Calculated properties

Formula	Theory	Remark	Result
a-Se$_{0.49}$Sb$_{0.34}$Ge$_{0.17}$	r²SCAN+rVV10	a learned potential made the glass; this method failed its lab check; its conductivities tend to be low	thermal conductivity (Allen-Feldman, 600 K) 0.162 W/(m·K)
a-Se$_{0.64}$Ge$_{0.36}$	r²SCAN+rVV10	a learned potential made the glass; this method failed its lab check; its conductivities tend to be low	thermal conductivity (Allen-Feldman, 100 K) 0.142 W/(m·K); thermal conductivity (Allen-Feldman, 150 K) 0.153 W/(m·K); thermal conductivity (Allen-Feldman, 200 K) 0.159 W/(m·K); thermal conductivity (Allen-Feldman, 250 K) 0.162 W/(m·K); thermal conductivity (Allen-Feldman, 400 K) 0.165 W/(m·K); thermal conductivity (Allen-Feldman, 500 K) 0.166 W/(m·K)